Within DFT-PBEsol, ThOS [P4/nmm] is found to have a cell volume of 104.0 Å³, a number of formula units Z of 2 and a volume per atom of 17.34 Å³.